DFT results

## Na3SbS2Se2 (space group Fmm2)
r2SCAN results
unit cell volume: 802.1 Å³
number of atoms in the cell: 32

## Au2Pd2SnSb (space group R3m)
HSE06 results
unit cell volume (hexagonal axes): 376.1 Å³
number of formula units Z: 3

## InGa5B2P8 (space group R3m)
PBEsol results
unit cell volume (hexagonal axes): 887.8 Å³
number of atoms in the cell: 48

## YMgAl (space group P-62m)
PET-OMat-S (machine-learned potential) results
unit cell volume (Z = 3): 211.0 Å³

## Rb2CrW2O8 (space group C2/m)
r2SCAN results
unit cell volume: 432.6 Å³
number of formula units Z: 2

## WNiRh6 (space group C2/m)
r2SCAN results
unit cell volume (16 atoms): 217.8 Å³

## NbAl5 (space group P6_322)
CHGNet 0.3.0 (machine-learned potential) results
unit cell volume: 193.2 Å³
number of formula units Z: 2

## CsCo4O8 (space group P6_3/mmc)
r2SCAN results
unit cell volume (Z = 2): 385.3 Å³

## C7H8O2Te (space group P-1)
r²SCAN+rVV10 results
unit cell volume (Z = 2): 376.0 Å³
volume per atom: 10.45 Å³

## Al(IO3)3 (space group P63)
r2SCAN results
unit cell volume (Z = 2): 370.0 Å³

## SnSi4C5 (space group I-4m2)
PET-OMat-S (machine-learned potential) results
unit cell volume: 230.3 Å³
number of formula units Z: 2

## RbTl3(IO3)6 (space group P-1)
r2SCAN results
unit cell volume: 493.9 Å³
number of atoms in the cell: 28

## GdO(NO3) (space group Aem2)
r²SCAN+rVV10 results
unit cell volume: 294.5 Å³
number of formula units Z: 4

## zinc-blende BeTe
PBEsol results
unit cell volume: 176.2 Å³
number of atoms in the cell: 8

## AlIn3Te4 (space group Pm-3m)
HSE06 results
unit cell volume (8 atoms): 229.4 Å³

## Hg2Zn3S3Te2 (space group R3m)
PBEsol results
unit cell volume (hexagonal axes): 746.9 Å³
number of formula units Z: 3
volume per atom: 24.90 Å³

## MgFeInO4 (space group P2_1/m)
r²SCAN+U results
unit cell volume (14 atoms): 165.6 Å³

## PbCaRu2O6 (space group I-42m)
MACE-MPA-0 (machine-learned potential) results
unit cell volume: 246.9 Å³
number of atoms in the cell: 20

## CdI2-type ZrTe2
rev-vdW-DF2 results
unit cell volume: 89.46 Å³
number of formula units Z: 1

## PtSn2 (space group P2_1/c)
PBEsol results
unit cell volume (Z = 4): 273.1 Å³

## Y3Hf5N9 (space group Cm)
r2SCAN results
unit cell volume: 456.6 Å³
number of atoms in the cell: 34

## Sr2ZrSnO6 (space group C2/m)
r2SCAN results
unit cell volume: 271.9 Å³
number of formula units Z: 2
volume per atom: 13.60 Å³

## 2H-GaAs
GFN1-xTB (tight binding) results
unit cell volume: 96.23 Å³
number of formula units Z: 2
volume per atom: 24.06 Å³

## CsMn2Sb2 (space group P-3m1)
r2SCAN results
unit cell volume (5 atoms): 162.1 Å³

## In2AsSb (space group P-4m2)
PBE results
unit cell volume: 132.0 Å³
number of atoms in the cell: 4

## HfGe2 (space group Cmcm)
vdW-DF3-opt1 results
unit cell volume (Z = 4): 209.8 Å³
volume per atom: 17.49 Å³

## Nb3VB4 (space group Cm)
PBEsol results
unit cell volume (16 atoms): 170.8 Å³

## rock-salt MgS (space group Fm-3m)
PBE results
unit cell volume (8 atoms): 142.8 Å³
volume per atom: 17.85 Å³

## KHg2NbMo2Te2Se4 (space group Amm2)
r²SCAN+rVV10 results
unit cell volume: 580.8 Å³
number of formula units Z: 2
volume per atom: 24.20 Å³

## Fe2OSe (space group R-3m)
PBEsol results
remark: not the ground state
unit cell volume (hexagonal axes): 147.8 Å³
number of atoms in the cell: 12

## C10O10Mn2 (space group C2/c)
rVV10 results
unit cell volume (88 atoms): 1308 Å³

## CaN2 (space group I4/mmm)
PBE+D3(BJ) results
unit cell volume: 75.15 Å³
number of formula units Z: 2